r2SCAN meta-GGA predicts that Cs2AgF6 (I4/mmm, No. 139) (remark: the magnetic order is undecided) has a maximum local magnetic moment of 0.37 μ_B, a magnetisation μ_0M of 0.00 T and an E(lowest non-FM order) − E(FM) of -1 meV per magnetic atom. r2SCAN meta-GGA gives RbTl2Cr3O12 (C2/m, No. 12) an ε_∞ of 3.81. r2SCAN meta-GGA gives Mn3PtBe (R3m, No. 160) a D_calc of 9.38 g/cm^3, a cohesive energy of the solid of 4.17 eV per atom and a DOS at the Fermi level of 0.31 per eV per atom. DFT (PBE) predicts that NaInI4 (I-4, No. 82) has a ΔH_f of -0.8 eV per atom. DFT (PBE) predicts that AlB2-type ScB2 (P6/mmm) has an electronic density of states near the Fermi level (within about 0.2 eV) of 0.310 states/eV per atom and a mean carrier speed at the Fermi energy of 5.963 10⁵ m/s. GW (G₀W₀@PBE) gives LiF (Fm-3m, No. 225) a calculated bandgap energy of 13.7 eV. Experimentally, it has a band gap of 14.0 eV (rock-salt, approximate). r2SCAN+D3(BJ) gives a 2D slab of W2Se3Te (C2/m, No. 12) (2 monolayers) a cleavage energy of 0.5 J m⁻². DFT (PBEsol) predicts that KScTe2 (R-3m, No. 166) has a ΔH_f of -1.2 eV per atom. r2SCAN meta-GGA gives KN3 (C2/m, No. 12) an ε_∞ of 2.15, a min. optical phonon freq. (Γ point) of 122 cm⁻¹ and a top of the phonon spectrum at Γ with the LO–TO correction applied of 2227 cm⁻¹. Measurements on KN3 (I4/mcm) find an electronic permittivity of 2.3. DFT (PBE) gives HfZrC2 (P4/mmm) an electronic density of states near the Fermi level (within about 0.4 eV) of 0.151 states/eV per atom and a mixing energy relative to ZrC and HfC in the Fm-3m structure of 1.712 meV atom⁻¹. HSE06+D3 predicts that InBr (Fm-3m, No. 225) has a magnetization M of 0.0 μB per atom. r2SCAN meta-GGA gives CrZnAl2 (I4/mmm, No. 139) (spin-restricted) a V/N of 14 Å³ per atom.